Computed values

PBEsol run on NbGdO₄(101) slab [I4₁/a, No. 88], thickness t = 14.2 Å finished: surface formation energy = 1.06 J/m²
r2SCAN run on Ag16Mg8Ge7O28(CO4) [I-4], (112) surface finished: surface formation energy = 0.89 J/m²